r²SCAN gives rhombohedral AsGa$_{3}$N$_{4}$ (space group R3m) a cell volume V (hexagonal axes, Z = 3) of 300.3 Å³ and a volume per atom of 12.51 Å³.
r2SCAN+SOC predicts that tetragonal GaAg$_{2}$Zr (space group I4/mmm) has a cell volume V of 144.4 Å³ and a number of atoms in the cell of 8.
r²SCAN predicts that Ba3Mn4Rh2As6 (space group I4/mmm) has a cell volume V (Z = 2) of 681.3 Å³.
PBE gives cubic Al$_{2}$CoFe (space group Fm$\bar{3}$m) a cell volume V of 187.0 Å³ and a number of formula units Z of 4.
PET-OMat-S (machine-learned potential) gives tetragonal Cd$_{4}$Ni (space group I4/mmm) a cell volume V (10 atoms) of 229.0 Å³.
r2SCAN+SOC predicts that HfAu2Zn (space group Fm-3m) has a cell volume V (16 atoms) of 277.9 Å³ and a volume per atom of 17.37 Å³.
PBEsol predicts that orthorhombic GaSc$_{2}$Y$_{2}$N$_{5}$ (space group Immm) has a cell volume V of 245.4 Å³ and a number of formula units Z of 2.
r²SCAN predicts that monoclinic Ga$_{2}$Sr$_{5}$ (space group C2/c) has a cell volume V of 1137 Å³ and a number of formula units Z of 4.
r²SCAN predicts that tetragonal FeNa$_{2}$RbO$_{2}$ (space group I4/mmm) has a cell volume V (Z = 2) of 211.0 Å³ and a volume per atom of 17.58 Å³.
r2SCAN+U+rVV10 gives tetragonal Cr$_{2}$RbCs$_{2}$Cl$_{7}$ (space group I4/mmm) a cell volume V (24 atoms) of 665.3 Å³ and a volume per atom of 27.72 Å³.
SCAN predicts that tetragonal PtCoGeSi (space group P4mm) has a cell volume V (Z = 1) of 53.17 Å³ and a volume per atom of 13.29 Å³.
r²SCAN predicts that ZrTiSi2 (space group Pmm2) has a cell volume V of 263.9 Å³, a number of formula units Z of 4 and a volume per atom of 16.50 Å³.
r²SCAN predicts that hexagonal Co$_{6}$LiP$_{4}$ (space group P$\bar{6}$m2) has a cell volume V of 120.2 Å³ and a number of atoms in the cell of 11.
HSEsol gives MgCd3Si4P8 (space group P-4) a cell volume V (16 atoms) of 331.0 Å³.
r²SCAN gives Na2CdO2 (space group Iba2) a cell volume V (Z = 4) of 298.6 Å³.
PBEsol predicts that rhombohedral Al$_{3}$RhCa$_{2}$ (space group R$\bar{3}$m) has a cell volume V (hexagonal axes) of 346.2 Å³ and a number of formula units Z of 3.
r²SCAN predicts that tetragonal MoNb$_{4}$Si$_{3}$ (space group I4/mcm) has a cell volume V of 499.5 Å³ and a number of atoms in the cell of 32.
PBEsol predicts that orthorhombic AgAlS$_{2}$ (silver aluminium sulfide) (space group Ama2) has a cell volume V (Z = 8) of 667.0 Å³ and a volume per atom of 20.84 Å³.
r²SCAN predicts that Sr2P2O7 (space group C2/m) has a cell volume V (Z = 2) of 324.3 Å³.
r2SCAN+rVV10 predicts that orthorhombic MgRaAs$_{2}$ (space group Fmm2) has a cell volume V (Z = 8) of 910.4 Å³.
r2SCAN+rVV10 gives W7Co4B7Te2 (space group Cm) a cell volume V of 495.6 Å³ and a number of formula units Z of 2.
r²SCAN predicts that monoclinic Ti$_{8}$ON$_{3}$ (space group C2/m) has a cell volume V (24 atoms) of 294.5 Å³.
r²SCAN predicts that orthorhombic NbBi$_{2}$O$_{5}$F (space group Pca2$_{1}$) has a cell volume V (36 atoms) of 490.3 Å³ and a volume per atom of 13.62 Å³.
MACE-MPA-0 (machine-learned potential) predicts that cubic Bi$_{4}$PtNi$_{3}$La$_{4}$ (space group P$\bar{4}$3m) has a cell volume V (12 atoms) of 312.2 Å³ and a volume per atom of 26.02 Å³.